At the HSE06 level, AlCNSi (P3m1, no. 156) shows a computed electronic band gap of 4.4 eV. At the r2SCAN level, Al4Co2Mn (R-3m, no. 166) shows a FM stabilisation energy with both spin configurations on a common structure of -15.7 meV per magnetic atom, a shift in FM stabilisation energy relative to antiparallel order for each 1% of volume expansion of 0.22 meV per magnetic atom, a moment magnitude with parallel spin alignment relative to that with antiparallel alignment of 0.98 and a relative volume excess of the ferromagnetic state over the antiparallel spin state of 0.03 %. At the r2SCAN level, Sc3NiPd2 (P-3m1) shows a color coordinate L* of 70, a CIELAB a* of 6, a b* coordinate in CIELAB colour space of 17 and a chroma in the CIE L*a*b* colour space of 18. At the r2SCAN shifted to the HSE06 gap level, CaCuLaSSe2 (Cmcm, no. 63) shows a computed blueshift of the absorption onset from the bandgap of 0.55 eV, a direct optical absorption onset E_onset at 10 μm⁻¹ of 3.36 eV, an optical absorption coefficient for vertical transitions at a wavelength of 589 nm of 0.00 per μm and a limiting efficiency of a 0.5-micrometre-thick solar cell based on the direct absorption spectrum of 11.2 %.